Calculated properties

PdSiS in Pca21 | HSE | calculated minimum vertical gap between the valence and conduction bands 1.27 eV | calculated band gap with SOC 0.84 eV
HfV2Pd9 in #123 | r²SCAN | density of states at the Fermi level 0.46 per eV per atom